Calculated properties

compound, space group, case, method, remark, result, expt.
Ga-Al-Sn compound Ga6AlSn, P4/mmm, -, DFT-r2SCAN, -, average Ga Bader charge -0.12 e; average Al Bader charge 0.65 e; average Sn Bader charge 0.09 e, -
CaH2At2, C2/m, -, r2SCAN+rVV10, -, electron effective mass m* 0.81 m0, -
C10H8BrNO2, P-1, -, r2SCAN+rVV10 shifted to the HSE06 gap, -, long-wavelength limit of the optical refractive index n_∞ 1.81; high-frequency dielectric constant 3.29; n at 589 nm 1.87; Δn(λ → ∞) 0.413; birefringence at 589 nm 0.480; Abbe's number 19, -
ordered Ba0.5Sr0.5CuO2, P4_2/nnm, -, r2SCAN+U, -, net magnetization 0.00 μ_B/atom, -
NiPS3, C2/m, -, DFT-r2SCAN, -, E_form -0.42 eV atom⁻¹, -
Ti2SbBi, R-3m, -, PBEsol+DMFT, -, highest long-lived on-site d-electron moment in the paramagnetic (PM) phase 0.312 Bohr magnetons; instantaneous d-shell moment (maximum over sites) 1.703 Bohr magnetons; mass enhancement m*/m 1.347, -
Lu5Se4O, I4/mmm, -, DFT-HSE06, -, E_form -1.82 eV atom⁻¹, -
"P41212 SiO2(001) on Pnma ScAlO3(100), fit 2", -, -, r2SCAN+rVV10, -, shortest nearest-neighbour distance across the interface 1.62 Å, -
mercury selenide (HgSe), Pnma, -, r2SCAN+rVV10, -, m_e*[010] 0.075 m0; electron effective mass along the c axis 0.18 m0; effective electron mass in the a direction 0.75 m0, "HgSe (F-43m): electron mass = 0.03 m_e (density-of-states); HgSe (zinc blende, F-43m): electron mass = 0.03 m_e"
potassium silver plutonium sulfide (K2Ag2PuS4), C2/m, -, r2SCAN shifted to the HSE06 gap, -, "calculated absorption onset energy minus bandgap 0.29 eV; E_onset (direct absorption, α = 10/μm) 1.59 eV; absorption coefficient at 589 nm from direct transitions 12 per μm; maximum theoretical PV efficiency for a 0.5-micrometer-thick absorber (direct absorption only) 24.8 %", -
Pr-Au-In compound PrAu2In4, Pnma, (111) face, DFT-r2SCAN, perhaps lowered by a distortion, surface energy γ 0.86 J m⁻², -
NiPd2Cu, Fm-3m, -, DFT-r2SCAN, -, unscreened free-carrier plasma energy ħω_p 5.41 eV; plasmonic quality factor −ε_1/ε_2 at 633 nm 0.69; solar absorptance at zero transmittance 30 %; VLT (10 nm film) 23 %; mean interband ε″ (800–2500 nm) 43, -
Sn-Bi compound SnBi3, Pmm2, -, r2SCAN+rVV10, -, total DOS at the Fermi energy calculated with SOC 0.55 per eV per atom, -
Sc2Se2S, C2/m, -, "HSE06, with r2SCAN's spin-orbit correction", -, calculated band gap E_g in the photovoltaic cell 1.35 eV, -
AuSnBi, P-43m, -, TM, -, calculated energy band gap 0.00 eV, -
Hf2TiV2S10, P-3m1, "Fe substituting for V, 1 in 6", DFT-HSE06, doubtful: it includes the strain energy of another functional's geometry, substitution energy E_sub 2.57 eV, -
ordered Ge0.8Sn0.2S0.2Se0.8, R3m, -, DFT-HSE06, -, E_form -0.21 eV atom⁻¹, -
Ti-V-Re compound TiV2Re3, P4/mmm, -, DFT-r2SCAN, -, absorptive part of the interband relative permittivity at 3 eV 22; absorptive part of the interband relative permittivity at 5 eV 17, -
scandium ruthenium cobalt carbide (ScRuCo2C), P4/mmm, -2% biaxial strain in the (001) plane, optB88-vdW, -, cell volume per atom 11.6 Å^3/atom, -
ordered Cs0.5Rb0.5HCl2, I422, at 1 GPa, BEEF-vdW, doubtful, m_h* (harmonic average over directions) 1.548 m0, -
hafnium zirconium nitride (HfZr5N6), C2/m, -, DFT-r2SCAN, -, C44 190 GPa; C55 188 GPa; C66 156 GPa; C15 -44.5 GPa; C25 44.0 GPa; C35 0.6 GPa, -
brannerite-type ZnV2O6, C2/m, interstitial H, r2SCAN with HSE06 band edges, -, (+1/0) level relative to the valence band maximum 2.44 eV; (+1/0) level's depth below the conduction band minimum 1.37 eV, -
wurtzite ZnSe, P63mc, F on Se's site, DFT-HSE06, -, (+1/-1) level relative to the valence band maximum 2.06 eV; (+1/-1) level's depth below the conduction band minimum 0.39 eV, -
silver cadmium indium selenide (AgCd2InSe4), I-42m, yttrium replacing cadmium, DD-RSH-CAM, -, (+1/0) level relative to the valence band maximum 1.63 eV; (+1/0) level's depth below the conduction band minimum 0.01 eV, -
vanadium platinum germanide (VPtGe), P2_1/m, -, DFT-PBEsol, -, "N(E) within ~0.2 eV of E_F 0.515 states/eV per atom; arithmetic mean of the Voigt and Reuss shear moduli 81.49 GPa; Hill-averaged Young's modulus 215.9 GPa; ν_H 0.325; longitudinal sound speed in the polycrystalline material 5.038 km s⁻¹; speed of sound (shear waves, polycrystal) 2.565 km s⁻¹", -
Y-Pd-Sn compound YPd7Sn2, I4/mmm, -, DFT-r2SCAN, -, reflectance (λ = 450 nm) 53 %; reflectance (λ = 550 nm) 57 %; reflectance (λ = 633 nm) 58 %; reflectance (λ = 650 nm) 57 %, -
hafnium nickel antimonide (HfNiSb), F-43m, -, DFT-r2SCAN, -, number of electrons in occupied 5p states per Sb atom 3.7; barycentre of the filled part of the Sb 5p band referenced to the Fermi energy -5.01 eV, -
Ti3MoN4, Pm-3m, "(110) surface, ending in half a plane of Ti2N2 over TiMoN2", DFT-r2SCAN, -, average surface stress (f_xx + f_yy)/2 (positive in tension) 4.3 N/m, -
MgZrNi2Sb2, I-42d, -, DFT-r2SCAN, -, basal-plane hole effective mass 0.45 m0; m_h* (∥ c) 0.42 m0, -
lutetium magnesium germanide (Lu2MgGe2), P4/mbm, -, DFT-r2SCAN, -, ε_1 at 633 nm 12; Im(ε) at 633 nm 20, -
potassium platinum fluoride (KPtF6), R-3, -, DFT-HSE06, -, calculated energy band gap 1.32 eV, -
actinium rhodium fluoride (AcRhF7), P2_1, -, DFT-r2SCAN, -, mean local plus induced spin moment per Rh atom 1 Bohr magnetons, -